Computed values

At the DFT (r2SCAN) level, an electron trapped by its own lattice distortion in fergusonite LuNbO4 shows a trapping energy of 0.65 eV, a level below conduction band of 1.51 eV, a distortion energy of 0.86 eV and a hopping barrier of 0.21 eV.
At the DFT (r2SCAN) level, a self-trapped hole polaron in α-Tb2S3 (remark: no self-trapped carrier was found) shows a trapping energy of 0.00 eV.
According to DFT (r2SCAN), an electron trapped by its own lattice distortion in monoclinic Ba8In8O19 (Cm) (remark: no self-trapped carrier was found) has a trapping energy of 0.00 eV.
At the r²SCAN+rVV10 level, an electron trapped by its own lattice distortion in trigonal WSeS (P-3m1) (remark: no self-trapped carrier was found) shows a trapping energy of 0.00 eV.
At the DFT (r2SCAN) level, a self-trapped hole polaron in rhombohedral Ca4NiO6 (R-3c) shows a trapping energy of 0.27 eV, a level above valence band of 0.76 eV and a distortion energy of 0.49 eV.
At the r²SCAN+rVV10 level, a self-trapped hole polaron in rhombohedral K3Au3Sb2 (R-3m) (remark: no self-trapped carrier was found) shows a trapping energy of 0.00 eV.
At the DFT (r2SCAN) level, a self-trapped hole polaron in tetragonal BaSrAg2Te2F2 (P4mm) (remark: no self-trapped carrier was found) shows a trapping energy of 0.00 eV.
According to r²SCAN+rVV10, an electron trapped by its own lattice distortion in orthorhombic ordered Hg0.5Cd0.5S (Pna2_1) (remark: no self-trapped carrier was found) has a trapping energy of 0.00 eV.
At the DFT (r2SCAN) level, a self-trapped hole polaron in rhombohedral SrCaNF (R3m) shows a trapping energy of 0.49 eV, a level above valence band of 1.12 eV and a distortion energy of 0.63 eV.